CoPO₃F·3H₂O (0 1 0) surface (space group P1̄, no. 2), terminated by H over H and F, from the bulk band edges by HSE06 hybrid DFT => surface ionization energy 6.2 eV
SrGe₂F₆ (0 0 1) surface (space group C2/m, no. 12), terminated by Ge over F, from the bulk band edges by HSE06 hybrid DFT => surface ionization energy 6.9 eV
CdGa₂Al₂SiSb₆ (1 1 0) surface (space group I4̄2d, no. 122) by r2SCAN+rVV10 => surface ionization energy 4.9 eV
Cs2AuH2 (space group P21/m), (010) surface by r2SCAN+rVV10 => surface ionization energy 3.5 eV